Computed values

Q: What does r2SCAN meta-GGA give for ZnGeAs2 (P-4m2) (at 300 kelvin)?
A: The frequency below which heat is carried (50%) is 51 cm-1 and the frequency below which heat is carried (90%) is 112 cm-1.

Q: What does r2SCAN meta-GGA give for Fe3Ni3Ga2 (Pmmm)?
A: The electrons per atom (filled shells, Ga 4p) is 2.7 and the band centre from the Fermi level (filled shells, Ga 4p) is -4.26 eV.

Q: What does DFT-LDA give for MoIr2Cu (I4/mmm)?
A: The volume is 13.5 Å³/atom.

Q: What does r2SCAN meta-GGA give for LaPd3Ga9 (C2/m)?
A: The interband ε2 (0.5 eV) is 122, the interband ε2 (0.75 eV) is 77, the interband ε2 (1 eV) is 56, the interband ε2 (1.25 eV) is 44, the interband ε2 (1.5 eV) is 39 and the interband ε2 (2 eV) is 28.